compound; symmetry; method; n-type DOS effective mass [m0]; effective density of states in the conduction band at 300 K [cm⁻³]; energy separation between the two lowest conduction bands [eV]; hole mass [m0]; valence band DOS mass [m0]; valence band effective density of states N_v at 300 K [cm⁻³]
Cs2PbZnBr6; Fm-3m; r2SCAN+rVV10; 0.69; 1.5e+19; 2.59; 0.64; 2.0; 6.9e+19